First-principles data

- Mn2 Ni3 Sb3 Ti1 in Imm2, orthorhombic: r²SCAN+rVV10 unit cell volume 307.1 Å³, number of atoms in the cell 18
- Br1 Cl1 O2 Sr2 Zn1 in I4mm, tetragonal: r2SCAN unit-cell volume 268.2 Å³, number of atoms in the cell 14
- NaCl-type AgI: PBEsol+D3(BJ) cell volume 204.1 Å³, number of formula units Z 4
- Co2 Ir1 Pd1 Si2 in P4̄m2, tetragonal: r2SCAN unit cell volume (Z = 1) 81.10 Å³, volume per atom 13.52 Å³
- Li1 S2 Sc1 in P3m1, trigonal: SevenNet-0+D3(BJ) (machine-learned potential) unit-cell volume 245.2 Å³, number of formula units Z 3
- Ca4 Mg1 Te5 in R3̄m, rhombohedral: r²SCAN+rVV10 cell volume V (hexagonal axes, Z = 3) 922.5 Å³
- Co1 Fe2 Pt1 in Immm, orthorhombic: EAM (force field) unit cell volume 92.22 Å³, number of formula units Z 2, volume per atom 11.53 Å³
- Te3O4 in Pmmm: MACE-MPA-0+D3(BJ) (machine-learned potential) unit cell volume (14 atoms) 306.0 Å³, volume per atom 21.86 Å³
- Ga1 V1 in Cmcm, orthorhombic: LDA unit cell volume (Z = 4) 107.5 Å³
- D022 TaNi₃ in I4/mmm, tetragonal: TPSS volume of the conventional unit cell (8 atoms) 96.42 Å³, volume per atom 12.05 Å³
- As2 Ba1 Pt2 Sr1 in P3̄m1, trigonal: PBEsol unit cell volume 145.0 Å³, number of formula units Z 1
- 211 MAX phase Cr₂AlC: revPBE cell volume V 90.80 Å³, number of formula units Z 2, volume per atom 11.35 Å³
- Li2 Mg1 Tl1 in Fm3̄m, cubic: PBEsol volume of the conventional unit cell (Z = 4) 296.5 Å³
- SiO2 in Ima2: rigid-ion Morse (force field) (remark: doubtful) volume of the unit cell 455.2 Å³, number of atoms in the cell 24
- Ba2 Ga2 Ir1 Pt1 in P4mm, tetragonal: r²SCAN+rVV10 unit cell volume (Z = 1) 147.2 Å³, volume per atom 24.53 Å³
- ordered In₀.₈Ga₀.₂As in I4̄m2, tetragonal: r2SCAN unit cell volume 546.0 Å³, number of atoms in the cell 20, volume per atom 27.30 Å³
- MgIn in Pm-3m: PBEsol volume of the unit cell 45.00 Å³, number of formula units Z 1
- CsCl-type YAl: r2SCAN unit cell volume (Z = 1) 46.80 Å³, volume per atom 23.40 Å³
- CdZn4O5 in I-4m2: r²SCAN0 cell volume V 248.1 Å³, number of formula units Z 2
- C₄H₂KN₃O in P2₁/c, monoclinic: r²SCAN+rVV10 unit-cell volume (Z = 4) 581.2 Å³
- BaSrCdB2O6 in Cm: HISS volume of the conventional unit cell 284.1 Å³, number of formula units Z 2, volume per atom 12.92 Å³
- Bi7 F11 O5 in C2, monoclinic: r2SCAN volume of the conventional unit cell 684.9 Å³, number of atoms in the cell 46
- Bi1 K1 O2 in C2/c, monoclinic: PBE cell volume V 325.4 Å³, number of formula units Z 4
- O6 Sr1 Ta2 in Pbam, orthorhombic: PBEsol cell volume V 238.7 Å³, number of formula units Z 2, volume per atom 13.26 Å³
- B1 In2 P2 Sb1 in P3m1, trigonal: r2SCAN unit cell volume 142.7 Å³, number of atoms in the cell 6, volume per atom 23.78 Å³
- Ga2Al3As5 in Imm2: GFN1-xTB (tight binding) unit cell volume (20 atoms) 451.8 Å³
- Al1 O6 Sr2 Ta1 in C2/m, monoclinic: AM05 cell volume 236.1 Å³, number of formula units Z 2
- bcc Li: LDA unit cell volume 37.03 Å³, number of atoms in the cell 2, volume per atom 18.52 Å³
- Nb2MoIr in P4/mmm: r2SCAN unit cell volume 65.72 Å³, number of atoms in the cell 4
- Lu8Y7TiO18(O2)7 in P1: r2SCAN unit-cell volume 589.9 Å³, number of atoms in the cell 48
- pyrite-type PtSb₂ in Pa3̄, cubic: SCAN volume of the unit cell (12 atoms) 269.5 Å³
- Cd1 Mg4 Te5 in I4̄m2, tetragonal: TM cell volume 667.7 Å³, number of formula units Z 2